crystal, space group, system, method, result
L12 MnNi3, -, -, "r2SCAN, from the optical spectrum", plasma frequency ωp of the free electrons 5.88 eV
HfNi6Si6, No. 191, "(10-11) facet, 11.1 Å film", r2SCAN, vacuum work function 4.97 eV